First-principles data

## CaRhAs$_2$ in Pnma
DFT-r2SCAN results
EFG tensor eigenvalue V$_{zz}$ for Ca: -1.03 ×10²¹ V/m²
Ca quadrupolar asymmetry parameter η$_Q$: 0.63
Ca quadrupolar coupling constant C$_Q$ (absolute value): 1.01 MHz
highest pure quadrupole resonance frequency of calcium: 0.208 MHz
EFG tensor eigenvalue V$_{zz}$ for Rh: 1.40 ×10²¹ V/m²
Rh quadrupolar asymmetry parameter η$_Q$: 0.28

## Sc2RhSi3 in P63/mmc
DFT-r2SCAN results
EFG tensor eigenvalue V$_{zz}$ for Rh: 4.80 ×10²¹ V/m²
Rh quadrupolar asymmetry parameter η$_Q$: 0.00
EFG tensor eigenvalue V$_{zz}$ for Si: -2.28 ×10²¹ V/m²
Si quadrupolar asymmetry parameter η$_Q$: 0.17

## Nb$_4$CuGaC$_2$ in P$\bar{6}$m2
DFT-r2SCAN results
EFG tensor eigenvalue V$_{zz}$ for Cu: -5.88 ×10²¹ V/m²
Cu quadrupolar asymmetry parameter η$_Q$: 0.00
Cu quadrupolar coupling constant C$_Q$ (absolute value): 31.3 MHz
highest pure quadrupole resonance frequency of copper: 15.7 MHz
EFG tensor eigenvalue V$_{zz}$ for Ga: -14.2 ×10²¹ V/m²
Ga quadrupolar asymmetry parameter η$_Q$: 0.00

## Na$_2$CaHfS$_4$ in P2/m
DFT-r2SCAN results
EFG tensor eigenvalue V$_{zz}$ for Ca: 1.25 ×10²¹ V/m²
Ca quadrupolar asymmetry parameter η$_Q$: 0.70
Ca quadrupolar coupling constant C$_Q$ (absolute value): 1.24 MHz
highest pure quadrupole resonance frequency of calcium: 0.251 MHz
EFG tensor eigenvalue V$_{zz}$ for Hf: -18.0 ×10²¹ V/m²
Hf quadrupolar asymmetry parameter η$_Q$: 0.27

## MgMnFeO$_4$ in P4$_1$22
r2SCAN+U results
EFG tensor eigenvalue V$_{zz}$ for Mg: -0.25 ×10²¹ V/m²
Mg quadrupolar asymmetry parameter η$_Q$: 0.54
Mg quadrupolar coupling constant C$_Q$ (absolute value): 1.22 MHz
highest pure quadrupole resonance frequency of magnesium: 0.348 MHz
EFG tensor eigenvalue V$_{zz}$ for Mn: -4.08 ×10²¹ V/m²
Mn quadrupolar asymmetry parameter η$_Q$: 0.51

## LiTaTe$_3$O$_{12}$ in P1
DFT-r2SCAN results
EFG tensor eigenvalue V$_{zz}$ for Li: 0.121 ×10²¹ V/m²
Li quadrupolar asymmetry parameter η$_Q$: 0.22
Li quadrupolar coupling constant C$_Q$ (absolute value): 0.117 MHz
highest pure quadrupole resonance frequency of lithium: 0.059 MHz
EFG tensor eigenvalue V$_{zz}$ for Ta: -9.00 ×10²¹ V/m²
Ta quadrupolar asymmetry parameter η$_Q$: 0.21

## CsRbSiTeSeS in C2/m
r2SCAN+rVV10 results
EFG tensor eigenvalue V$_{zz}$ for Cs: 3.66 ×10²¹ V/m²
Cs quadrupolar asymmetry parameter η$_Q$: 0.65
Cs quadrupolar coupling constant C$_Q$ (absolute value): 0.304 MHz
highest pure quadrupole resonance frequency of cesium: 0.062 MHz
EFG tensor eigenvalue V$_{zz}$ for Rb: 3.32 ×10²¹ V/m²
Rb quadrupolar asymmetry parameter η$_Q$: 0.84

## MnNi$_4$Pt in Cmmm
DFT-r2SCAN results
EFG tensor eigenvalue V$_{zz}$ for Mn: 1.67 ×10²¹ V/m²
Mn quadrupolar asymmetry parameter η$_Q$: 0.31
Mn quadrupolar coupling constant C$_Q$ (absolute value): 13.4 MHz
highest pure quadrupole resonance frequency of manganese: 3.93 MHz

## Ba$_2$LaCo$_2$TaO$_8$ in P2/m
r2SCAN+U results
EFG tensor eigenvalue V$_{zz}$ for Ta: -28.7 ×10²¹ V/m²
Ta quadrupolar asymmetry parameter η$_Q$: 0.05
Ta quadrupolar coupling constant C$_Q$ (absolute value): 2197 MHz
highest pure quadrupole resonance frequency of tantalum: 471 MHz

## GdFeGeO$_5$ in Pbam
r2SCAN+U results
EFG tensor eigenvalue V$_{zz}$ for Gd: 12.5 ×10²¹ V/m²
Gd quadrupolar asymmetry parameter η$_Q$: 0.81
Gd quadrupolar coupling constant C$_Q$ (absolute value): 383 MHz
highest pure quadrupole resonance frequency of gadolinium: 211 MHz
EFG tensor eigenvalue V$_{zz}$ for Fe: 2.72 ×10²¹ V/m²
Fe quadrupolar asymmetry parameter η$_Q$: 0.12

## La2CoNiC in P4/mmm
DFT-r2SCAN results
EFG tensor eigenvalue V$_{zz}$ for C: -2.84 ×10²¹ V/m²
C quadrupolar asymmetry parameter η$_Q$: 0.00

## Sc$_3$Zn$_4$Sn$_2$ in C2/m
DFT-r2SCAN results
EFG tensor eigenvalue V$_{zz}$ for Sn: 4.18 ×10²¹ V/m²
Sn quadrupolar asymmetry parameter η$_Q$: 0.08

## C$_6$H$_{10}$CoN$_2$O$_8$ in C2/c
r2SCAN+U+rVV10 results
EFG tensor eigenvalue V$_{zz}$ for N: -7.94 ×10²¹ V/m²
N quadrupolar asymmetry parameter η$_Q$: 0.38
N quadrupolar coupling constant C$_Q$ (absolute value): 3.93 MHz
highest pure quadrupole resonance frequency of nitrogen: 3.31 MHz
EFG tensor eigenvalue V$_{zz}$ for Co: -14.9 ×10²¹ V/m²
Co quadrupolar asymmetry parameter η$_Q$: 0.21

## PdPt$_6$Cu$_5$ in P2/m
DFT-r2SCAN results
EFG tensor eigenvalue V$_{zz}$ for Pd: 0.97 ×10²¹ V/m²
Pd quadrupolar coupling constant C$_Q$ (absolute value): 15.5 MHz
highest pure quadrupole resonance frequency of palladium: 4.20 MHz

## ZnUF6 in C2/m
r2SCAN+U results
EFG tensor eigenvalue V$_{zz}$ for Zn: 0.133 ×10²¹ V/m²
Zn quadrupolar asymmetry parameter η$_Q$: 0.07
Zn quadrupolar coupling constant C$_Q$ (absolute value): 0.393 MHz
highest pure quadrupole resonance frequency of zinc: 0.118 MHz

## Mg$_2$NiIr in P4/mmm
DFT-r2SCAN results
EFG tensor eigenvalue V$_{zz}$ for Mg: 1.41 ×10²¹ V/m²
Mg quadrupolar asymmetry parameter η$_Q$: 0.65
Mg quadrupolar coupling constant C$_Q$ (absolute value): 6.77 MHz
highest pure quadrupole resonance frequency of magnesium: 1.90 MHz
EFG tensor eigenvalue V$_{zz}$ for Ni: 1.61 ×10²¹ V/m²
Ni quadrupolar asymmetry parameter η$_Q$: 0.02

## Ca$_2$Au$_4$ZnSi$_3$ in P$\bar{4}$m2
DFT-r2SCAN results
EFG tensor eigenvalue V$_{zz}$ for Ca: 0.95 ×10²¹ V/m²
Ca quadrupolar asymmetry parameter η$_Q$: 0.44
Ca quadrupolar coupling constant C$_Q$ (absolute value): 0.938 MHz
highest pure quadrupole resonance frequency of calcium: 0.197 MHz
EFG tensor eigenvalue V$_{zz}$ for Zn: -0.39 ×10²¹ V/m²
Zn quadrupolar asymmetry parameter η$_Q$: 0.00

## Cr$_3$V(PO$_4$)$_6$ in P1
r2SCAN+U results
EFG tensor eigenvalue V$_{zz}$ for V: 0.32 ×10²¹ V/m²
V quadrupolar asymmetry parameter η$_Q$: 0.57
V quadrupolar coupling constant C$_Q$ (absolute value): 0.406 MHz
highest pure quadrupole resonance frequency of vanadium: 0.084 MHz

## SrEuAu$_2$Sb$_2$ in P$\bar{3}$m1
r2SCAN+rVV10 results
EFG tensor eigenvalue V$_{zz}$ for Sb: -23.4 ×10²¹ V/m²
Sb quadrupolar asymmetry parameter η$_Q$: 0.00
Sb quadrupolar coupling constant C$_Q$ (absolute value): 308 MHz
highest pure quadrupole resonance frequency of antimony: 92.3 MHz

## Mn$_2$Ni$_9$Bi in P4/mmm
DFT-r2SCAN results
EFG tensor eigenvalue V$_{zz}$ for Mn: 0.04 ×10²¹ V/m²
EFG tensor eigenvalue V$_{zz}$ for Bi: 15.2 ×10²¹ V/m²
Bi quadrupolar asymmetry parameter η$_Q$: 0.00
Bi quadrupolar coupling constant C$_Q$ (absolute value): 155 MHz
highest pure quadrupole resonance frequency of bismuth: 25.8 MHz

## Rb3Ca2UO6 in C2/m
r2SCAN+U results
EFG tensor eigenvalue V$_{zz}$ for Ca: 3.08 ×10²¹ V/m²
Ca quadrupolar asymmetry parameter η$_Q$: 0.08
Ca quadrupolar coupling constant C$_Q$ (absolute value): 3.04 MHz
highest pure quadrupole resonance frequency of calcium: 0.650 MHz

## BaBiBSe$_4$ in C2/m
r2SCAN+rVV10 results
EFG tensor eigenvalue V$_{zz}$ for Ba: 2.92 ×10²¹ V/m²
Ba quadrupolar asymmetry parameter η$_Q$: 0.48
Ba quadrupolar coupling constant C$_Q$ (absolute value): 16.7 MHz
highest pure quadrupole resonance frequency of barium: 8.65 MHz
EFG tensor eigenvalue V$_{zz}$ for Bi: -43.0 ×10²¹ V/m²
Bi quadrupolar asymmetry parameter η$_Q$: 0.43

## C$_{12}$H$_{11}$N$_5$O$_6$S in P$\bar{1}$
r2SCAN+rVV10 results
EFG tensor eigenvalue V$_{zz}$ for S: 4.85 ×10²¹ V/m²
S quadrupolar asymmetry parameter η$_Q$: 0.46
S quadrupolar coupling constant C$_Q$ (absolute value): 8.14 MHz
highest pure quadrupole resonance frequency of sulfur: 4.21 MHz

## MnGa$_2$O$_4$ in I$\bar{4}$
r2SCAN+U results
EFG tensor eigenvalue V$_{zz}$ for Mn: 5.53 ×10²¹ V/m²
Mn quadrupolar asymmetry parameter η$_Q$: 0.00
Mn quadrupolar coupling constant C$_Q$ (absolute value): 44.2 MHz
highest pure quadrupole resonance frequency of manganese: 13.2 MHz
EFG tensor eigenvalue V$_{zz}$ for O: -7.63 ×10²¹ V/m²
O quadrupolar asymmetry parameter η$_Q$: 0.67

## Li$_2$Sb(CO$_3$)(PO$_4$) in P2$_1$/m
DFT-r2SCAN results
EFG tensor eigenvalue V$_{zz}$ for Li: -0.114 ×10²¹ V/m²
Li quadrupolar asymmetry parameter η$_Q$: 0.96
Li quadrupolar coupling constant C$_Q$ (absolute value): 0.111 MHz
highest pure quadrupole resonance frequency of lithium: 0.063 MHz
EFG tensor eigenvalue V$_{zz}$ for Sb: -28.2 ×10²¹ V/m²
Sb quadrupolar asymmetry parameter η$_Q$: 0.17

## Na3PaGe2S6 in C2/m
DFT-r2SCAN results
EFG tensor eigenvalue V$_{zz}$ for Pa: 17.9 ×10²¹ V/m²
Pa quadrupolar asymmetry parameter η$_Q$: 0.05
EFG tensor eigenvalue V$_{zz}$ for Ge: -0.69 ×10²¹ V/m²
Ge quadrupolar asymmetry parameter η$_Q$: 0.04
Ge quadrupolar coupling constant C$_Q$ (absolute value): 3.27 MHz
highest pure quadrupole resonance frequency of germanium: 0.545 MHz

## TaMnSi in Pnma
DFT-r2SCAN results
EFG tensor eigenvalue V$_{zz}$ for Ta: -7.00 ×10²¹ V/m²
Ta quadrupolar asymmetry parameter η$_Q$: 0.47
Ta quadrupolar coupling constant C$_Q$ (absolute value): 536 MHz
highest pure quadrupole resonance frequency of tantalum: 112 MHz
EFG tensor eigenvalue V$_{zz}$ for Mn: -1.45 ×10²¹ V/m²
Mn quadrupolar asymmetry parameter η$_Q$: 0.54

## Cu$_4$Au$_5$Zn in P4/mmm
DFT-r2SCAN results
EFG tensor eigenvalue V$_{zz}$ for Zn: -1.08 ×10²¹ V/m²
Zn quadrupolar asymmetry parameter η$_Q$: 0.00
Zn quadrupolar coupling constant C$_Q$ (absolute value): 3.20 MHz
highest pure quadrupole resonance frequency of zinc: 0.960 MHz

## wurtz-stannite Cu$_2$FeSiS$_4$
DFT-r2SCAN results
EFG tensor eigenvalue V$_{zz}$ for Si: 0.22 ×10²¹ V/m²
Si quadrupolar asymmetry parameter η$_Q$: 0.32

## C$_{18}$H$_{15}$NO$_5$ in Cc
r2SCAN+rVV10 results
EFG tensor eigenvalue V$_{zz}$ for N: -9.89 ×10²¹ V/m²
N quadrupolar asymmetry parameter η$_Q$: 0.26
N quadrupolar coupling constant C$_Q$ (absolute value): 4.89 MHz
highest pure quadrupole resonance frequency of nitrogen: 3.98 MHz

## SrRh3Si7 in R-3c
DFT-r2SCAN results
EFG tensor eigenvalue V$_{zz}$ for Sr: 4.36 ×10²¹ V/m²
Sr quadrupolar asymmetry parameter η$_Q$: 0.00
Sr quadrupolar coupling constant C$_Q$ (absolute value): 32.1 MHz
highest pure quadrupole resonance frequency of strontium: 5.36 MHz
EFG tensor eigenvalue V$_{zz}$ for Rh: -4.61 ×10²¹ V/m²
Rh quadrupolar asymmetry parameter η$_Q$: 0.37

## Ba$_2$GaBiAs in P2$_1$/m
r2SCAN+rVV10 results
EFG tensor eigenvalue V$_{zz}$ for Ga: -7.56 ×10²¹ V/m²
Ga quadrupolar asymmetry parameter η$_Q$: 0.18
Ga quadrupolar coupling constant C$_Q$ (absolute value): 31.3 MHz
highest pure quadrupole resonance frequency of gallium: 15.7 MHz
EFG tensor eigenvalue V$_{zz}$ for Bi: 48.2 ×10²¹ V/m²
Bi quadrupolar asymmetry parameter η$_Q$: 0.94